First-principles data

Calculations on TaRu$_2$Al$_2$Ge (tantalum ruthenium aluminum germanide) (I4/mmm) with HSE06 hybrid DFT yield a unit cell volume (24 atoms) of 340.4 Å³ and a volume per atom of 14.19 Å³. With r2SCAN meta-GGA, we obtain for the Ba-Au-Sn compound Ba$_2$Au$_5$Sn$_3$ (Ibam) a unit cell volume (40 atoms) of 1032 Å³ and a volume per atom of 25.79 Å³. With DFT (PBEsol), we obtain for Ca3MgZn2N2As2 (Pm) a unit cell volume of 180.4 Å³ and a number of formula units Z of 1. Calculations on Y2PtCu (P4/mmm) with DFT (PBEsol) yield a unit cell volume (4 atoms) of 81.21 Å³. Calculations on Pb$_6$S$_5$Se (P$\bar{3}$m1) with PET-OMat-S (machine-learned potential) yield a unit cell volume (12 atoms) of 330.4 Å³. With DFT (PBEsol), we obtain for BaTiF6 (Fm-3m) a unit cell volume of 700.7 Å³ and a number of atoms in the cell of 32. Calculations on SrGe2S5 (Fdd2) with r2SCAN meta-GGA yield a unit cell volume (64 atoms) of 1523 Å³. With r2SCAN meta-GGA, we obtain for the Ru-Co compound Ru$_3$Co (Pmm2) a unit cell volume of 51.53 Å³, a number of atoms in the cell of 4 and a volume per atom of 12.88 Å³. With HSE06 hybrid DFT, we obtain for yttrium molybdate (C2/c) a unit cell volume of 916.6 Å³ and a number of atoms in the cell of 68. With DFT (PBEsol), we obtain for the Ti-Tc compound Ti$_2$Tc (I4/mmm) a unit cell volume of 91.44 Å³ and a number of formula units Z of 2. With DFT (PBE), we obtain for CePtSi2 (Cmcm) a unit cell volume of 303.4 Å³, a number of formula units Z of 4 and a volume per atom of 18.96 Å³. Calculations on GaAlAs$_2$ (gallium aluminum arsenide) (Pmc2$_1$) with PBEsol+D3(BJ) yield a unit cell volume of 178.9 Å³ and a number of formula units Z of 2. With HSE06 hybrid DFT, we obtain for scandium niobate (C2/m) a unit cell volume of 326.5 Å³, a number of atoms in the cell of 24 and a volume per atom of 13.60 Å³. With DFT (PBEsol), we obtain for alpha-gallia (R$\bar{3}$c) a unit cell volume (hexagonal axes, 30 atoms) of 290.7 Å³. With PET-MAD-S 1.6 (machine-learned potential), we obtain for Ba$_4$Mo$_2$S$_7$O (C2/m) a unit cell volume (28 atoms) of 656.5 Å³. Calculations on Zr$_2$BSe (R$\bar{3}$m) with r2SCAN meta-GGA yield a unit cell volume (hexagonal axes, Z = 3) of 211.6 Å³.